Computed values

tetragonal CaAu₂Zn₂ (P4/nmm) by DFT-r2SCAN => ΔE_hull 24 meV per atom, cohesive energy per atom 2.90 eV per atom, DOS at the Fermi level 0.36 per eV per atom, Sommerfeld constant without mass enhancement 4.30 mJ/(mol K²), theoretical density 9.38 g/cc, heat of formation with spin-orbit effects included -0.536 eV per atom
Ni3Ge2S2 (R-3m) by DFT-r2SCAN => ΔE_hull 141 meV per atom, cohesive energy per atom 4.20 eV per atom, DOS at the Fermi level 0.59 per eV per atom, Sommerfeld constant without mass enhancement 9.73 mJ/(mol K²), theoretical density 6.30 g/cc
tetragonal Sc₅BSe₄ (I4/m) by DFT-r2SCAN => ΔE_hull 26 meV per atom, cohesive energy per atom 5.27 eV per atom, DOS at the Fermi level 0.38 per eV per atom, Sommerfeld constant without mass enhancement 8.9 mJ/(mol K²), theoretical density 4.70 g/cc
tetragonal Ni₂PtCu (I-4m2) by DFT-r2SCAN => ΔE_hull 33 meV per atom, cohesive energy per atom 4.80 eV per atom, DOS at the Fermi level 0.79 per eV per atom, Sommerfeld constant without mass enhancement 7.44 mJ/(mol K²), theoretical density 12.92 g/cc, heat of formation with spin-orbit effects included -0.075 eV per atom
orthorhombic HfNb₂P (Cmcm) by DFT-r2SCAN => ΔE_hull 1 meV per atom, cohesive energy per atom 6.50 eV per atom, DOS at the Fermi level 0.40 per eV per atom, Sommerfeld constant without mass enhancement 3.76 mJ/(mol K²), theoretical density 9.41 g/cc, heat of formation with spin-orbit effects included -0.847 eV per atom
hexagonal Mg₄Pt₂AlSi (P-6m2) by DFT-r2SCAN => ΔE_hull 0.0 meV per atom, cohesive energy per atom 4.03 eV per atom, DOS at the Fermi level 0.15 per eV per atom, Sommerfeld constant without mass enhancement 2.88 mJ/(mol K²), theoretical density 6.52 g/cc, heat of formation with spin-orbit effects included -0.716 eV per atom
monoclinic Yb₂Pd₆In₁₃ (C2/m) by DFT-r2SCAN => ΔE_hull 10 meV per atom, cohesive energy per atom 3.41 eV per atom, DOS at the Fermi level 0.34 per eV per atom, Sommerfeld constant without mass enhancement 17.0 mJ/(mol K²), theoretical density 9.40 g/cc, heat of formation with spin-orbit effects included -0.560 eV per atom
La3Au5Zn6 (Immm) by DFT-r2SCAN => ΔE_hull 0.0 meV per atom, cohesive energy per atom 3.32 eV per atom, DOS at the Fermi level 0.46 per eV per atom, Sommerfeld constant without mass enhancement 15.3 mJ/(mol K²), theoretical density 10.56 g/cc, heat of formation with spin-orbit effects included -0.643 eV per atom